Compound, Symmetry, Method, Remark, Result
Ge5As2Te8, No. 164, HSE06 + spin-orbit coupling, -, 300 K intrinsic carrier concentration 4.2e+17 cm⁻³; 600 K intrinsic carrier concentration 5e+18 cm⁻³; 900 K intrinsic carrier concentration 2.1e+19 cm⁻³
Na2Cu4S3 (sodium copper sulfide), No. 12, r²SCAN + spin-orbit coupling, "The undoped crystal's own electrons and holes change the coefficient by 10 μV/K or more up to 10¹⁹ per cm³ at 300 K, up to 10²⁰ at 600 K and up to 10²⁰ at 900 K, and the second set's often at heavier doping and lower temperature too. Those values hang on the gap, and on giving electrons and holes the same relaxation time. r2SCAN usually makes a gap too narrow. HSE06 gives these bands a gap of 0.78 eV", 300 K intrinsic carrier concentration 1.2e+18 cm⁻³; 600 K intrinsic carrier concentration 1.4e+19 cm⁻³; 900 K intrinsic carrier concentration 4.5e+19 cm⁻³
ErP (erbium phosphide), No. 225, r²SCAN + spin-orbit coupling, "The undoped crystal's own electrons and holes change the coefficient by 10 μV/K or more up to 10²⁰ per cm³ at 300 K, up to 10²¹ at 600 K and up to 10²¹ at 900 K, and the second set's often at heavier doping and lower temperature too. Those values, of which some even have their sign reversed, hang on the overlap, and on giving electrons and holes the same relaxation time. r2SCAN can close a real gap. In the DFT code and without spin-orbit coupling, HSE06 gives these bands no gap", 300 K intrinsic carrier concentration 3.3e+20 cm⁻³; 600 K intrinsic carrier concentration 3.5e+20 cm⁻³; 900 K intrinsic carrier concentration 3.8e+20 cm⁻³
InAl2Sb3 (indium aluminum antimonide), No. 9, HSE06 + spin-orbit coupling, -, 900 K intrinsic carrier concentration 1.3e+16 cm⁻³
CaAuAs (calcium gold arsenide), No. 194, r²SCAN + spin-orbit coupling, "The undoped crystal's own electrons and holes change the coefficient by 10 μV/K or more up to 10²⁰ per cm³ at 300 K, up to 10²⁰ at 600 K and up to 10²⁰ at 900 K, and the second set's often at heavier doping and lower temperature too. Those values hang on the overlap, and on giving electrons and holes the same relaxation time. r2SCAN can close a real gap", 300 K intrinsic carrier concentration 4.5e+19 cm⁻³; 600 K intrinsic carrier concentration 6.2e+19 cm⁻³; 900 K intrinsic carrier concentration 9.2e+19 cm⁻³
Bi5CuS8 (bismuth copper sulfide), No. 5, HSE06 + spin-orbit coupling, -, 300 K intrinsic carrier concentration 2.2e+16 cm⁻³; 600 K intrinsic carrier concentration 1.7e+18 cm⁻³; 900 K intrinsic carrier concentration 9.7e+18 cm⁻³
Cu2CdGeTe3S, No. 8, r²SCAN + spin-orbit coupling, "The undoped crystal's own electrons and holes change the coefficient by 10 μV/K or more up to 10¹⁸ per cm³ at 300 K, up to 10¹⁹ at 600 K and up to 10²⁰ at 900 K, and the second set's often at heavier doping and lower temperature too. Those values, of which some even have their sign reversed, hang on the gap, and on giving electrons and holes the same relaxation time. r2SCAN usually makes a gap too narrow. HSE06 gives these bands a gap of 0.66 eV", 300 K intrinsic carrier concentration 2.6e+17 cm⁻³; 600 K intrinsic carrier concentration 3.9e+18 cm⁻³; 900 K intrinsic carrier concentration 1.5e+19 cm⁻³
HfGeSe, No. 129, HSE06 + spin-orbit coupling, -, 300 K intrinsic carrier concentration 1.5e+20 cm⁻³; 600 K intrinsic carrier concentration 2.3e+20 cm⁻³; 900 K intrinsic carrier concentration 3.5e+20 cm⁻³
anti-K2NiF4-type K4OBr2, -, r²SCAN + spin-orbit coupling, -, 900 K intrinsic carrier concentration 2.8e+16 cm⁻³
ZnPd2PtO6 (zinc palladium platinum oxide), No. 65, r²SCAN + spin-orbit coupling, "The undoped crystal's own electrons and holes change the coefficient by 10 μV/K or more up to 10²⁰ per cm³ at 300 K, up to 10²¹ at 600 K and up to 10²¹ at 900 K, and the second set's often at heavier doping and lower temperature too. Those values hang on the overlap, and on giving electrons and holes the same relaxation time. r2SCAN can close a real gap", 300 K intrinsic carrier concentration 7e+19 cm⁻³; 600 K intrinsic carrier concentration 2.6e+20 cm⁻³; 900 K intrinsic carrier concentration 5.1e+20 cm⁻³
AgIn3As2S2, No. 115, r²SCAN + spin-orbit coupling, "The undoped crystal's own electrons and holes change the coefficient by 10 μV/K or more up to 10¹⁸ per cm³ at 300 K, up to 10¹⁹ at 600 K and up to 10²⁰ at 900 K, and the second set's often at heavier doping and lower temperature too. Those values, of which some even have their sign reversed, hang on the gap, and on giving electrons and holes the same relaxation time. r2SCAN usually makes a gap too narrow", 300 K intrinsic carrier concentration 4.9e+16 cm⁻³; 600 K intrinsic carrier concentration 1.2e+18 cm⁻³; 900 K intrinsic carrier concentration 5e+18 cm⁻³
Sc4OsCl4 (scandium osmium chloride), No. 15, HSE06 + spin-orbit coupling, -, 600 K intrinsic carrier concentration 3.4e+15 cm⁻³; 900 K intrinsic carrier concentration 3.9e+17 cm⁻³
LaYZn2As2O2, No. 99, HSE06 + spin-orbit coupling, -, 900 K intrinsic carrier concentration 5.8e+15 cm⁻³
perovskite LaWN3, -, HSE06 + spin-orbit coupling, -, 900 K intrinsic carrier concentration 2.8e+15 cm⁻³
SrS2 (strontium sulfide), No. 140, r²SCAN + spin-orbit coupling, -, 900 K intrinsic carrier concentration 4.6e+15 cm⁻³
TlNbOBr4, C2, HSE06 + spin-orbit coupling, -, 900 K intrinsic carrier concentration 3.5e+15 cm⁻³